Computed values

Ba5Si3 (space group P4/ncc) by DFT-r2SCAN -> Ba 5d PDOS at EF (states/eV/Ba atom) 0.28, Si 3p PDOS at EF (states/eV/Si atom) 0.33
1T-LiTiS2 (space group P-3m1) by DFT-r2SCAN -> average spin moment ms per Ti site including the moments it induces 0.88 μ_B
Ti2RhPtCu2Al2 (space group P-4m2), neutral Cu vacancy (site 2 of 2), 32 atoms per supercell, pure elements as reference by DFT-HSE06 (remark: doubtful: it includes the strain energy of another functional's geometry) -> formation energy E_f 0.62 eV
RbCaAs (space group P4/nmm), holes by HSE06+SOC -> thermoelectric power at 600 K and a carrier density of 1e+18 cm⁻³ 822 uV/K, thermoelectric power at 600 K and a carrier density of 1e+19 cm⁻³ 624 uV/K, thermoelectric power at 600 K and a carrier density of 1e+20 cm⁻³ 425 uV/K, thermoelectric power at 600 K and a carrier density of 1e+21 cm⁻³ 226 uV/K